DFT results

FO₄PW [#15] (300 K) was studied in r²SCAN+U, where its cubic anharmonic force as a percentage of the harmonic force at classical thermal displacements equals 14, its four-phonon scattering as a percentage of all scattering of heat-carrying phonons equals 25 and its off-diagonal contribution to lattice thermal conductivity in percent equals 7. Within r²SCAN+rVV10 and PBEsol+U, Y2MnTe4 [Fd-3m] is found to have a total (electronic + ionic) dielectric constant of 14.8.